First-principles data

I6 Pu2 Tl1 (#162) by r²SCAN+rVV10 → hull distance 21 meV per atom, cohesive energy per atom 3.32 eV/atom, ρ 5.90 g/cm^3, E$_{form}$ (SOC) -1.183 eV/atom
Nd2Co7B3 (P6/mmm) by r²SCAN → hull distance 77 meV per atom, ρ 8.49 g/cm^3, M$_{tot}$ (excl. 4f) 5.43 μB per formula unit